r2SCAN+rVV10 gives AgLaCaSe2S (Cmcm) a hull distance of 96 meV atom⁻¹, a cohesive energy of the solid of 4.77 eV/atom and a ρ of 5.31 g/cm³. r2SCAN predicts that Y2Se3O12 (R-3c) has a hull distance of 0.0 meV atom⁻¹, a cohesive energy of the solid of 4.66 eV/atom and a ρ of 3.06 g/cm³. r2SCAN+U gives In2UBr6 (P21/c) a hull distance of 40 meV atom⁻¹ and a ρ of 4.68 g/cm³. r2SCAN+rVV10 predicts that orthorhombic acetic acid (C2H4O2) has a hull distance of 109 meV atom⁻¹, a cohesive energy of the solid of 4.50 eV/atom and a ρ of 1.43 g/cm³. r2SCAN+rVV10 gives C6H16Br2GeP2 (C2/c) a hull distance of 23 meV atom⁻¹, a cohesive energy of the solid of 3.88 eV/atom and a ρ of 2.12 g/cm³. r2SCAN+rVV10 predicts that C16H24Br4N2Zn (P1) has a hull distance of 84 meV atom⁻¹, a cohesive energy of the solid of 4.43 eV/atom and a ρ of 2.04 g/cm³. r2SCAN gives TaAgBa2O6 (Fm-3m) a hull distance of 59 meV atom⁻¹, a cohesive energy of the solid of 5.65 eV/atom, a ρ of 7.70 g/cm³ and a formation energy per atom including spin-orbit coupling of -2.454 eV/atom. r2SCAN+rVV10 gives C10H8AuCl2N3O3 (C2/c) a hull distance of 420 meV atom⁻¹, a cohesive energy of the solid of 4.76 eV/atom, a ρ of 2.73 g/cm³ and a formation energy per atom including spin-orbit coupling of -0.129 eV/atom. r2SCAN+rVV10 predicts that InGeSe3 (P-31m) has a hull distance of 0.0 meV atom⁻¹, a cohesive energy of the solid of 3.48 eV/atom and a ρ of 5.50 g/cm³. r2SCAN+rVV10 gives PuCsHCl6 (P1) a hull distance of 61 meV atom⁻¹, a cohesive energy of the solid of 3.49 eV/atom, a ρ of 3.51 g/cm³ and a formation energy per atom including spin-orbit coupling of -1.868 eV/atom. r2SCAN predicts that Sr3P4O13 (P-1) has a hull distance of 0.0 meV atom⁻¹, a cohesive energy of the solid of 5.69 eV/atom and a ρ of 3.66 g/cm³. r2SCAN+U gives MoTlNa2F6 (P21/c) a hull distance of 46 meV atom⁻¹, a ρ of 4.89 g/cm³ and a formation energy per atom including spin-orbit coupling of -2.692 eV/atom.